At the SevenNet-l3i5+D3(BJ) (machine-learned potential) level, trigonal As2CdO6 (P-31m) shows a unit cell volume (9 atoms) of 102.1 Å³. At the r2SCAN level, hexagonal KNbSe2 (P63/mmc) shows a cell volume V of 183.5 Å³ and a number of formula units Z of 2. According to PBEsol, Mo3B2 (Cmmm) has a volume of the conventional unit cell (10 atoms) of 112.3 Å³. According to HSE06, orthorhombic In3Se (Imm2) has a conventional cell volume (Z = 2) of 219.0 Å³. According to PBEsol+D3(BJ)+U, cubic AuCuDy2 (Fm-3m) has a cell volume V of 325.3 Å³, a number of atoms in the cell of 16 and a volume per atom of 20.33 Å³. According to r²SCAN+D4, InB3As4 (P-43m) has a cell volume (8 atoms) of 135.8 Å³. According to PET-OMAD-S (machine-learned potential), triclinic Ca4In2Pd3Pt (P1) has a conventional cell volume (10 atoms) of 222.5 Å³. At the LDA level, tetragonal AlCFe2Pt (P4/mmm) (remark: doubtful) shows a cell volume V (5 atoms) of 55.40 Å³.